Calculated properties

| compound | space group | case | theory | remark | result |
|---|---|---|---|---|---|
| C19H8AuCl10Tl | P-1 | - | r²SCAN+rVV10 | - | energy above the convex hull 294 meV/atom; cohesive energy per atom 4.78 eV atom⁻¹; volumetric mass density 2.82 g cm⁻³; formation energy E_f calculated with spin–orbit coupling (SOC) -0.044 eV atom⁻¹ |
| Mg2Al2S5 | P-3m1 | S on Al's site | r²SCAN+rVV10 with HSE06 band edges | - | E_ZPL (electron capture, initial charge 0) 1.87 eV; Franck–Condon shift for electron capture at charge 0 0.78 eV; average phonon energy ⟨ħω⟩ for electron trapping at a defect of charge 0 36 meV; lower bound on the electron–phonon coupling strength (Huang–Rhys S) for electron capture at defect charge 0 21.5; classical electron capture barrier for charge state 0 0.38 eV; peak photon energy emitted if electron capture by the 0 charge state is radiative 1.09 eV |
| Nd2AuP2O | C2/m | - | r2SCAN | - | stiffness coefficient c46 -27.4 GPa |
| Cu2V3Sb(PO4)6 | P1 | - | r²SCAN+U | - | maximum ρλ over the transport axes 594 ×10⁻¹⁶ Ω m²; transport spin polarization 100 % |
| La4Pt2Bi | I-42d | - | r²SCAN+rVV10, from the optical spectrum | - | conduction-electron plasma energy 2.06 eV |
| Cs2HgMnBr6 | Fm-3m | - | r²SCAN+U+rVV10 shifted to the HSE06 gap | - | long-wavelength refractive index 2.07; high-frequency dielectric constant ε∞ 4.28; index of refraction at 589 nm 2.36; photon energy hν at the 1 per micron onset of direct absorption 2.11 eV; theoretical absorption onset energy minus bandgap 1.25 eV; photon energy hν at the 10 per micron onset of direct absorption 2.82 eV |
| C10H9ClN2O4 | Pc | - | r²SCAN+rVV10 | - | electron density-of-states effective mass 12 m₀; effective conduction band density of states (300 K) 1e+21 per cm³; gap to the next-higher conduction band 0.00 eV; mh 3.0 m₀; hole density-of-states effective mass 4.9 m₀; effective density of states at the valence band edge at 300 K 2.7e+20 per cm³ |
| ScMoGe | P4/nmm | - | r2SCAN | elastically unstable | stiffness coefficient c11 162 GPa; stiffness coefficient c12 183 GPa; stiffness coefficient c13 74.5 GPa; stiffness coefficient c33 263 GPa; stiffness coefficient c44 76.0 GPa; stiffness coefficient c66 129 GPa |
| Sc3TaN4 | Cmmm | - | r2SCAN | - | magnetic moment 0.00 μB per atom |
| ordered Mg0.5Cd0.5Te | Pmn21 | - | r2SCAN | - | temperature derivative of the energy gap at 300 K -0.63 meV/K; zero-point renormalisation (ZPR) of Eg -75 meV; band gap renormalization at 300 K -225 meV; Eg(300 K) − Eg(0 K) -150 meV; mean ε∞ 6.00 |
| NdNi2Si2 | I4/mmm | (001) surface, terminated by a half-occupied layer of Nd, with Si beneath | r2SCAN | - | mean tensile surface stress (τ11 + τ22)/2 1.3 N/m |
| C15H10Cl2O | P-1 | self-localized electron | r²SCAN+rVV10 | no self-trapped carrier was found | energy gain of the trapped state over the delocalized state 0.00 eV |
| SrPt3In2 | P6/mmm | - | r2SCAN | - | ε2 at 0.5 eV excluding the intraband (Drude) term 21; ε2 at 0.75 eV excluding the intraband (Drude) term 45; ε2 at 1 eV excluding the intraband (Drude) term 50; ε2 at 1.25 eV excluding the intraband (Drude) term 23; ε2 at 1.5 eV excluding the intraband (Drude) term 21; ε2 at 2 eV excluding the intraband (Drude) term 13 |
| Sr2YBiO6 | P21/c | - | r2SCAN | - | ΔE(VB1–VB2) 0.00 eV |
| Sc3SeP2 | Immm | - | HISS+SOC | - | mean atomic volume 19.0 Å³ per atom |
| NaSrBi | P-62m | - | r²SCAN+rVV10 shifted to the HSE06 gap | - | theoretical absorption onset energy minus bandgap 0.20 eV; photon energy hν at the 10 per micron onset of direct absorption 1.94 eV; 589 nm absorption coefficient due to k-conserving transitions 14 per μm; photovoltaic efficiency limit of a 0.5 μm film from direct optical transitions 22.5 % |
| ordered K0.5Li0.5ZnBr3 | C2/c | - | r²SCAN+rVV10 | - | effective mass of holes at 17° to the a-axis 2.7 m₀; m* of holes at 17° from the normal to (001) 7.0 m₀; hole mass along the b-axis 31 m₀ |
| ordered Mg0.25Hg0.125Zn0.625Se | P3m1 | -1.5% uniaxial strain along [11-20] | SevenNet-0 (machine-learned potential) | - | wavenumber of the lowest-lying optical phonon at the Brillouin zone centre (negative if imaginary) 15.11 cm⁻¹ |
| Sc2IrPdAl4 | Amm2 | - | r2SCAN | - | unscreened Drude plasma frequency ħω_p 4.06 eV; unscreened plasma energy (minimum over polarisation directions) 3.42 eV; lowest volume plasmon energy Ep 16.22 eV; quasi-static Q_LSPR (−ε1/ε2) at 633 nm 0.15; solar absorptance αs (opaque) 42 %; VLT (10 nm film) 29 % |
| NiBi2O6 | P42/mnm | (001) surface, 19.5 Å film | SOGGA | - | work function 5.17 eV |
| MgZrPd2 | P63/mmc | - | PBEsol | - | density of states within about 0.2 eV of the Fermi energy 0.644 states/eV per atom; Voigt–Reuss–Hill shear modulus 41.05 GPa; E_VRH 111.6 GPa; elastic constant C11 186.6 GPa; elastic constant C12 98.63 GPa; elastic constant C13 99.39 GPa |
| Cs2N2S | C2/c | - | r²SCAN+rVV10 | - | energy above the convex hull 0.0 meV/atom; cohesive energy per atom 3.65 eV atom⁻¹; volumetric mass density 3.86 g cm⁻³ |
| Na2LaBiS4 | P2/m | - | HSE06 | - | theoretical E_gap 2.54 eV |
| AcMgH5 | Cmcm | - | r2SCAN | - | mean Bader basin volume V_Bader of Ac 23.0 Å3; mean Bader basin volume V_Bader of Mg 5.4 Å3; mean Bader basin volume V_Bader of H 9.4 Å3 |
| ordered Hf0.25Zr0.75 | P63/mmc | (10-10) surface | r2SCAN | - | E_surf 1.84 J/m^2 |
| La2ScRhPd2Sn3 | Amm2 | - | r2SCAN | - | ε2 at 3 eV excluding the intraband (Drude) term 15; ε2 at 5 eV excluding the intraband (Drude) term 8.6 |
| Li25CaBi9 | P63/mcm | - | r²SCAN+rVV10 | - | mean atomic volume 21.3 Å³ per atom |
| interfacial phosphorus impurity on silicon lattice sites, IrSi(001) on Si(111) | - | 0.65×10¹⁴ per cm² | r2SCAN | the contact is strongly strained; the reference site may not be converged; an idealized interface; this method failed its lab check | impurity energy at the interface relative to the Si interior -0.65 eV; segregation energy E_seg from the IrSi interior -0.79 eV |
| K3Nb3O6(BO3)2 | P31m | - | r2SCAN | - | phonon contribution to the Helmholtz free energy (T = 50 K) 76 meV/atom; phonon contribution to the Helmholtz free energy (T = 100 K) 74 meV/atom; phonon contribution to the Helmholtz free energy (T = 200 K) 63 meV/atom; phonon contribution to the Helmholtz free energy (T = 298 K) 45 meV/atom; phonon contribution to the Helmholtz free energy (T = 600 K) -44 meV/atom; phonon contribution to the Helmholtz free energy (T = 1000 K) -216 meV/atom |
| Y3Ag2Ga | P-3m1 | - | r2SCAN | - | maximum ρλ over the transport axes 18.8 ×10⁻¹⁶ Ω m² |
| rhombohedral GeTe(11-20) on top of Na2HgO2(001) | - | - | r²SCAN+rVV10 with HSE06 band edges | - | electron barrier from Na2HgO2 into GeTe -1.66 eV |
| CaInI3 | Cmcm | - | HSEsol | - | mean atomic volume 38.2 Å³ per atom |